[r2SCAN meta-GGA] ZrGe in Cmcm, #63: conventional cell volume (Z = 4) = 150.1 Å³
[r2SCAN+D4] ordered CsCuClI0.5Br0.5 in Amm2, #38: conventional cell volume (16 atoms) = 503.5 Å³